Computed values

CdAlBiTe in Pmn21; r²SCAN+rVV10; shear modulus G: 19 GPa; Young's modulus (Y): 50 GPa
rhombohedral Ca6N2Te3 in #167, at 600 K; r²SCAN+rVV10; lattice thermal conductivity: 1.4 W/m-K; isotopically pure κph: 1.4 W/m-K; lattice thermal conductivity of a polycrystal with 100 nm grains: 1.2 W/m-K; lattice thermal diffusivity (D_lat): 0.85 mm²/s; isochoric volumetric heat capacity: 1.65 MJ/(m³ K); Cv-weighted anharmonic phonon linewidth as % of frequency: 6.3